formula; symmetry; theory; largest unscreened (instantaneous) local moment along one axis within DMFT [Bohr magnetons]; max. long-lived local moment mz (DMFT, PM phase) [Bohr magnetons]; PM-phase electronic gap within DMFT [eV]
Ni2SiO4; Fd-3m; r2SCAN+DMFT at 600 K, paramagnetic; 1.91; 1.88; 6.3